Calculations on Ag7Au3Sn (No. 156) with r2SCAN yield a calculated band gap E_g of 0.00 eV. Calculations on cubic K2Se(110)/orthorhombic InS(100) with r2SCAN+rVV10 yield a work of separation per unit area of 0.39 J/m^2, a shortest nearest-neighbor distance across the interface of 2.24 Å and an interface dipole of -2.48 eV. With r2SCAN, we obtain for Zn3PI3 (No. 6) a volume of 30.0 Å³ per atom. With r2SCAN+rVV10, we obtain for Sr2Eu2Te3 (R-3m) (remark: the magnetic order is undecided) a magnetization M of 0.00 Bohr magnetons per atom.